Compound	Symmetry	Method	Remark	Net magnetic moment [μB/formula unit]
AlC3Ta4	#194	DFT-r2SCAN	-	0.00
Ni3RhTe2	P4mm	DFT-r2SCAN	-	0.00
sarcopside-type Co3(PO4)2	P21/c	r2SCAN+U	-	3.00
Mo5N8Si2	#187	DFT-r2SCAN	-	0.00
As2BiGa4Ge	#25	DFT-r2SCAN	-	0.00
Au4V	#87	DFT-PBE	other calculations of this phase find no net moment	1.99
Co2Fe3Mn	#65	DFT-PBEsol	doubtful; another spin order may be lower	3.23
CeCl6CsLi2	#148	DFT-r2SCAN	-	1.0